DFT results

We ran EAM (force field) on L12 Pd3Ti and found that its cell volume is 62.91 Å³ and its number of formula units Z is 1.

We ran LDA on MoCl6 (space group Im-3m, cubic) and found that its unit cell volume is 435.8 Å³, its number of formula units Z is 2 and its volume per atom is 31.13 Å³.

We ran r²SCAN on Pt3Ca2Si (space group R-3m, rhombohedral) and found that its unit cell volume (hexagonal axes) is 322.5 Å³, its number of formula units Z is 3 and its volume per atom is 17.92 Å³.

When Pd2Mn (space group Pnma, orthorhombic) is calculated with CHGNet 0.3.0 (machine-learned potential) (remark: doubtful: it relaxed to a cell whose proportions differ from the given one's by over 8%), the volume of the conventional unit cell (12 atoms) is 181.7 Å³.

We ran LAK on ScAl2N3 (space group P3m1) and found that its conventional cell volume (Z = 1) is 71.48 Å³ and its volume per atom is 11.91 Å³.

When TiZr3Hf2N6 (space group P-62m, hexagonal) is calculated with PBEsol, the unit cell volume is 135.3 Å³, the number of atoms in the cell is 12 and the volume per atom is 11.28 Å³.

We ran PBEsol on Co5Mn2Si (space group Pbam, orthorhombic) (remark: doubtful: it relaxed to a cell whose proportions differ from the given one's by over 8%) and found that its volume of the unit cell (16 atoms) is 166.8 Å³ and its volume per atom is 10.42 Å³.

We ran r²SCAN on Au4Pd3Tb (space group P-42m, tetragonal) and found that its unit cell volume is 277.9 Å³ and its number of formula units Z is 2.

When Mo2C (space group P-3m1, trigonal) is calculated with HSE06, the unit cell volume (Z = 1) is 36.73 Å³.

When Ru2CuAl4 (space group R-3m) is calculated with SevenNet-0 (machine-learned potential), the unit-cell volume (hexagonal axes) is 294.3 Å³ and the number of atoms in the cell is 21.

We ran PET-OMat-S (machine-learned potential) on Pd2SrP4 (space group I4/mmm, tetragonal) and found that its conventional cell volume (14 atoms) is 275.4 Å³.

When RbKZnGe (space group Amm2) is calculated with vdW-DF2, the volume of the unit cell (Z = 4) is 576.0 Å³ and the volume per atom is 36.00 Å³.

When AlKRb2F6 (space group Fm-3m, cubic) is calculated with r²SCAN, the volume of the unit cell is 647.2 Å³ and the number of formula units Z is 4.

We ran PBEsol on Sn9Pb (space group C2, monoclinic) and found that its unit cell volume is 546.7 Å³, its number of formula units Z is 2 and its volume per atom is 27.33 Å³.

We ran r²SCAN+rVV10 on Rb2MgSiS4 (space group F222) and found that its cell volume is 1795 Å³ and its number of atoms in the cell is 64.

When KAgO2 (space group C2/c) is calculated with SevenNet-l3i5 (machine-learned potential), the conventional cell volume is 334.4 Å³ and the number of formula units Z is 4.